[r2SCAN+rVV10] CSe2 (P42/mnm), started as P42/mnm: average volume per atom = 30 A^3/atom
[r2SCAN meta-GGA] PdRuLiSi (F-43m): average volume per atom = 12 A^3/atom
[r2SCAN meta-GGA] Cm5Re2O12 (C2/m): average volume per atom = 14 A^3/atom
[r2SCAN meta-GGA] CuSi2 (P-3m1): average volume per atom = 17 A^3/atom
[B3PW91] CuInSSe (I212121), -2.25% uniaxial strain along [001]: average volume per atom = 23 A^3/atom
[r2SCAN meta-GGA] Nb4FeSi3 (I4/mcm): average volume per atom = 15 A^3/atom
[HSE12s] V3Zn (Cmmm): average volume per atom = 13 A^3/atom
[r2SCAN+rVV10] In3Bi2 (C2/c): average volume per atom = 31 A^3/atom
[r2SCAN meta-GGA] Ga5In4 (I4/mmm): average volume per atom = 22 A^3/atom
[HSE06 hybrid DFT] Pb4SSe2Te (R3m), external pressure of 3 GPa: average volume per atom = 28 A^3/atom
[MS0] K4BrCl3 (Imm2): average volume per atom = 40 A^3/atom
[r2SCAN meta-GGA] Sr8Ca2Ag (Immm): average volume per atom = 49 A^3/atom
[HSE06+D3(BJ)] CoFeS2 (P-4m2): average volume per atom = 14 A^3/atom
[PET-MAD-S 1.6 (machine-learned potential)] MgCdAgInS4 (Cm): average volume per atom = 24 A^3/atom
[r2SCAN meta-GGA] GaZn2LiSe4 (I-42m): average volume per atom = 23 A^3/atom
[PBE0] Ni2TiZrGe2 (P-4m2): average volume per atom = 16 A^3/atom
[HSE06 hybrid DFT] HfCu4Ga (F-43m): average volume per atom = 14 A^3/atom
[DFT (PBEsol)] Hg2PbMgTe4 (I-42m): average volume per atom = 37 A^3/atom
[MS1] β-Nb2C: average volume per atom = 14 A^3/atom
[SevenNet-0+D3(BJ) (machine-learned potential)] AgCaI2Br (C2): average volume per atom = 33 A^3/atom
[r2SCAN+U+rVV10] Tl2LaMnBr8 (P-1): average volume per atom = 32 A^3/atom
[r2SCAN+rVV10] CoHo5Sb2 (Pnma): average volume per atom = 25 A^3/atom
[r2SCAN+U] Np2TlCl7 (C2/m): average volume per atom = 33 A^3/atom
[r2SCAN meta-GGA] La9K11H2O18 (C2/m): average volume per atom = 19 A^3/atom